First-principles data

Calculations on fcc Rh(100) with a zircon-type HfSiO₄(101) overlayer with r2SCAN+rVV10 (remark: this method missed its lab check) yield a static dielectric constant ε_⊥ of the film perpendicular to its plane of 11.5.

Calculations on cubic Ir(100) with an orthorhombic SrHfO₃(010) overlayer with r2SCAN+rVV10 (remark: this method missed its lab check) yield a static dielectric constant ε_⊥ of the film perpendicular to its plane of 28.6.